We ran r2SCAN+rVV10 on Rb2ScGaI6 (space group R-3) and found that its absolute value of the nuclear quadrupole coupling constant of scandium is 1.45 MHz, its highest Sc NQR frequency is 0.311 MHz, its EFG V_zz (Ga) is 0.65 ×10²¹ V/m², its asymmetry parameter of the electric field gradient at Ga is 0.00, its absolute value of the nuclear quadrupole coupling constant of gallium is 2.68 MHz and its highest Ga NQR frequency is 1.34 MHz. We ran r2SCAN on orthorhombic lanthanum hydroxide carbonate (space group P212121) (absolute temperature 300 K) and found that its phonon frequency at which cumulative κ_lat reaches 50% of the total is 55 cm-1. We ran r2SCAN on SrCaRu2Ge2 (space group P4mm) and found that its Sr 4d partial density of states at the Fermi level per eV per Sr atom is 0.19, its Ca 3d partial density of states at the Fermi level per eV per Ca atom is 0.10, its Ru 4d partial density of states at the Fermi level per eV per Ru atom is 0.38, its Ge 4s partial density of states at the Fermi level per eV per Ge atom is 0.014 and its Ge 4p partial density of states at the Fermi level per eV per Ge atom is 0.24. We ran r2SCAN on Lu2CuB4O10 (space group P21/c) and found that its conduction-band effective mass is 16.00 mₑ. When RbSmSe2(10-11) with a monoclinic HfO2(10-1) overlayer is calculated with r2SCAN+rVV10, the ideal work of separation is 0.89 J/m², the minimum interfacial distance is 2.30 angstrom and the interfacial dipole is 1.15 eV. We ran PBEsol+DMFT at 600 K with U = 3.6 eV and J = 0.48 eV, paramagnetic on cubic perovskite BaNbO3 (space group Pm-3m) (u: 3.6, j: 0.48, double counting: following, bands: pbesol, kelvin: 600) and found that its paramagnetic DMFT band gap is 0.0 eV, its DMFT mass enhancement is 1.27, its γ per formula unit (DMFT) is 4.5 mJ/(mol K²), its maximum persistent local moment μ_loc (one Cartesian component, paramagnetic DMFT) is 0.18 μB and its largest equal-time local moment along one axis in DMFT is 1.49 μB. We ran r2SCAN with HSE06 band edges on a F-on-O substitution (FO) in tetragonal arsenic anhydride (4a site (0.44, 0.44, 0), in equilibrium with the host's decomposition products) (remark: further charges may be stable) and found that its defect formation energy E^f for a mid-gap Fermi level is -0.17 eV. We ran r2SCAN on amorphous Fe0.73Nb0.1Si0.17 (remark: a learned potential made the glass) and found that its constant-volume specific heat (harmonic approximation, 500 K) is 0.439 J/g·K and its constant-volume specific heat (harmonic approximation, 600 K) is 0.443 J/g·K.